HSE06 predicts that SrMn2F6 (P-31m) has a unit cell volume of 138.7 Å³ and a number of formula units Z of 1.
r2SCAN gives CaRh2O4 (Pnma, No. 62) a cell volume V of 303.0 Å³, a number of formula units Z of 4 and a volume per atom of 10.82 Å³.
PBE gives ErRhPb (P-62m) a conventional cell volume (Z = 3) of 196.1 Å³.
PET-OMat-S (machine-learned potential) gives LuZrTi2P2 (I4mm, No. 107) a volume of the conventional unit cell of 205.9 Å³ and a number of formula units Z of 2.
r2SCAN predicts that cubic SrTiO3 (Pm-3m) has a unit cell volume (Z = 1) of 59.97 Å³ and a volume per atom of 11.99 Å³.
PBEsol predicts that InSn (Pm-3m, No. 221) has a cell volume of 51.81 Å³, a number of formula units Z of 1 and a volume per atom of 25.91 Å³.
r²SCAN+rVV10 gives Zr5As2Te4 (C2/m) a cell volume of 544.9 Å³ and a number of formula units Z of 2.
r2SCAN gives LaMgPd2 (Pmmn, No. 59) a unit cell volume (8 atoms) of 174.8 Å³ and a volume per atom of 21.85 Å³.
vdW-DF-cx gives PtGe (P63/mmc) a cell volume V of 69.64 Å³ and a number of atoms in the cell of 4.
PBE predicts that Sn3GeSi2 (P3m1) has a volume of the conventional unit cell (6 atoms) of 171.0 Å³.
PET-OMAD-S (machine-learned potential) predicts that ScInSi2O7 (C2, No. 5) has a unit cell volume (Z = 2) of 259.2 Å³.
r2SCAN predicts that Ba3HgNb2O9 (P-3m1, No. 164) has a unit-cell volume (15 atoms) of 223.5 Å³ and a volume per atom of 14.90 Å³.
r2SCAN predicts that calcite-type AlBO3 has a volume of the unit cell (hexagonal axes) of 237.3 Å³, a number of atoms in the cell of 30 and a volume per atom of 7.910 Å³.
SevenNet-0 (machine-learned potential) gives Hf6MnZn5 (Immm) a unit cell volume (24 atoms) of 425.3 Å³.
r²SCAN+rVV10 gives CaAc2Ge2 (P4/mbm, No. 127) a unit-cell volume (Z = 2) of 304.4 Å³.
r2SCAN gives KNa5O2S (Cm, No. 8) a unit cell volume of 386.5 Å³, a number of atoms in the cell of 18 and a volume per atom of 21.47 Å³.
HSE06 gives Ti4AlGeC2 (P-6m2) a unit cell volume (8 atoms) of 107.3 Å³.
BEEF-vdW gives CaLa2O4 (Fd-3m, No. 227) a unit cell volume (Z = 8) of 1069 Å³ and a volume per atom of 19.09 Å³.
PET-OMAD-S (machine-learned potential) predicts that Ti2MoN3 (I4/mmm, No. 139) has a unit cell volume (12 atoms) of 114.1 Å³.
r2SCAN predicts that Al2B4As5P (Cm) has a unit cell volume of 389.4 Å³ and a number of atoms in the cell of 24.
r²SCAN+U predicts that AlTiO3 (P1) has a volume of the unit cell (Z = 2) of 96.40 Å³.
WC predicts that SrMg2PAs (P3m1, No. 156) has a unit-cell volume of 118.5 Å³ and a number of formula units Z of 1.
r²SCAN+D4 predicts that SrAg2SiTe4 (I222) has a conventional cell volume of 485.8 Å³, a number of atoms in the cell of 16 and a volume per atom of 30.36 Å³.
PBEsol gives Sr3Ir4Ga4 (I-43m) a unit cell volume (22 atoms) of 458.9 Å³ and a volume per atom of 20.86 Å³.